Calculated properties

BaGa2O4 [P63]
functional: DFT (r2SCAN)
mean atoms-in-molecules (AIM) charge on Ba: 1.64 e
mean atoms-in-molecules (AIM) charge on Ga: 1.91 e
mean atoms-in-molecules (AIM) charge on O: -1.37 e

X1-neodymium oxyorthosilicate
functional: DFT (r2SCAN)
mean atoms-in-molecules (AIM) charge on Nd: 2.25 e
mean atoms-in-molecules (AIM) charge on Si: 3.30 e
mean atoms-in-molecules (AIM) charge on O: -1.56 e

Pd2AuGa [Fmmm]
functional: DFT (r2SCAN)
mean atoms-in-molecules (AIM) charge on Pd: -0.19 e
mean atoms-in-molecules (AIM) charge on Au: -0.36 e
mean atoms-in-molecules (AIM) charge on Ga: 0.74 e

ScCa2S3 [#164]
functional: DFT (r2SCAN)
mean atoms-in-molecules (AIM) charge on Ca: 1.47 e
mean atoms-in-molecules (AIM) charge on Sc: 1.70 e
mean atoms-in-molecules (AIM) charge on S: -1.55 e

CrRb2Se2 [#72]
functional: r2SCAN+rVV10
mean atoms-in-molecules (AIM) charge on Rb: 0.78 e
mean atoms-in-molecules (AIM) charge on Cr: 1.01 e
mean atoms-in-molecules (AIM) charge on Se: -1.29 e

AgPd3Hf8 [#123]
functional: DFT (r2SCAN)
mean atoms-in-molecules (AIM) charge on Pd: -1.51 e
mean atoms-in-molecules (AIM) charge on Ag: -1.16 e

FeBiOTe2 [#1]
functional: DFT (r2SCAN)
mean atoms-in-molecules (AIM) charge on Bi: 1.40 e
mean atoms-in-molecules (AIM) charge on Fe: 0.91 e
mean atoms-in-molecules (AIM) charge on O: -1.24 e
mean atoms-in-molecules (AIM) charge on Te: -0.54 e

Zn2PdMg5 [#140]
functional: DFT (r2SCAN)
mean atoms-in-molecules (AIM) charge on Mg: 1.45 e
mean atoms-in-molecules (AIM) charge on Pd: -3.36 e
mean atoms-in-molecules (AIM) charge on Zn: -1.95 e

C32H28CuN4O8 [#2]
functional: r2SCAN+rVV10
mean atoms-in-molecules (AIM) charge on N: -1.25 e
mean atoms-in-molecules (AIM) charge on H: 0.06 e
mean atoms-in-molecules (AIM) charge on Cu: 1.18 e
mean atoms-in-molecules (AIM) charge on C: 0.37 e
mean atoms-in-molecules (AIM) charge on O: -1.19 e

Bi3LaBa4O12 [#229]
functional: DFT (r2SCAN)
mean atoms-in-molecules (AIM) charge on Ba: 1.62 e
mean atoms-in-molecules (AIM) charge on La: 2.08 e
mean atoms-in-molecules (AIM) charge on Bi: 2.32 e
mean atoms-in-molecules (AIM) charge on O: -1.29 e

VSe3 [#11]
functional: r2SCAN+rVV10
mean atoms-in-molecules (AIM) charge on V: 1.40 e
mean atoms-in-molecules (AIM) charge on Se: -0.47 e

Zn2Pt2YSr [#164]
functional: DFT (r2SCAN)
mean atoms-in-molecules (AIM) charge on Sr: 1.42 e
mean atoms-in-molecules (AIM) charge on Y: 1.79 e
mean atoms-in-molecules (AIM) charge on Pt: -1.60 e
mean atoms-in-molecules (AIM) charge on Zn: 0.00 e

Sn9La2Ca [#123]
functional: DFT (r2SCAN)
mean atoms-in-molecules (AIM) charge on Ca: 1.33 e
mean atoms-in-molecules (AIM) charge on La: 1.34 e
mean atoms-in-molecules (AIM) charge on Sn: -0.45 e

Al4CoPr [#51]
functional: DFT (r2SCAN)
mean atoms-in-molecules (AIM) charge on Pr: 1.24 e
mean atoms-in-molecules (AIM) charge on Co: -4.24 e
mean atoms-in-molecules (AIM) charge on Al: 0.75 e

BaLaPt4Ge4 [Pm]
functional: DFT (r2SCAN)
mean atoms-in-molecules (AIM) charge on Ba: 1.29 e
mean atoms-in-molecules (AIM) charge on La: 1.68 e
mean atoms-in-molecules (AIM) charge on Pt: -1.02 e
mean atoms-in-molecules (AIM) charge on Ge: 0.28 e

La6ZnSn2 [P-62m]
functional: DFT (r2SCAN)
mean atoms-in-molecules (AIM) charge on La: 0.91 e
mean atoms-in-molecules (AIM) charge on Zn: -1.56 e
mean atoms-in-molecules (AIM) charge on Sn: -1.94 e

V2Y2Ge2C [#139]
functional: DFT (r2SCAN)
mean atoms-in-molecules (AIM) charge on Y: 1.60 e
mean atoms-in-molecules (AIM) charge on V: 1.12 e
mean atoms-in-molecules (AIM) charge on Ge: -1.77 e
mean atoms-in-molecules (AIM) charge on C: -1.90 e

CuYKBr5 [#15]
functional: r2SCAN+rVV10
mean atoms-in-molecules (AIM) charge on K: 0.86 e
mean atoms-in-molecules (AIM) charge on Y: 2.08 e
mean atoms-in-molecules (AIM) charge on Cu: 0.56 e
mean atoms-in-molecules (AIM) charge on Br: -0.70 e

ordered Cs0.2K0.8Cl [#71]
functional: r2SCAN+rVV10
mean atoms-in-molecules (AIM) charge on Cs: 0.84 e
mean atoms-in-molecules (AIM) charge on K: 0.86 e
mean atoms-in-molecules (AIM) charge on Cl: -0.85 e

Sn3Li7 [#11]
functional: DFT (r2SCAN)
mean atoms-in-molecules (AIM) charge on Li: 0.85 e
mean atoms-in-molecules (AIM) charge on Sn: -1.99 e

RuCs3F7 [#127]
functional: DFT (r2SCAN)
mean atoms-in-molecules (AIM) charge on Cs: 0.93 e
mean atoms-in-molecules (AIM) charge on Ru: 2.19 e
mean atoms-in-molecules (AIM) charge on F: -0.71 e

uranyl metavanadate (UV2O8) [#62]
functional: DFT (r2SCAN)
mean atoms-in-molecules (AIM) charge on U: 3.14 e
mean atoms-in-molecules (AIM) charge on V: 2.30 e
mean atoms-in-molecules (AIM) charge on O: -0.97 e

AlLa4Ge [#216]
functional: DFT (r2SCAN)
mean atoms-in-molecules (AIM) charge on La: 0.79 e
mean atoms-in-molecules (AIM) charge on Al: -1.22 e
mean atoms-in-molecules (AIM) charge on Ge: -1.90 e

MgNbCo2 [P4/mmm]
functional: DFT (r2SCAN)
mean atoms-in-molecules (AIM) charge on Mg: 1.55 e
mean atoms-in-molecules (AIM) charge on Nb: 0.91 e
mean atoms-in-molecules (AIM) charge on Co: -1.23 e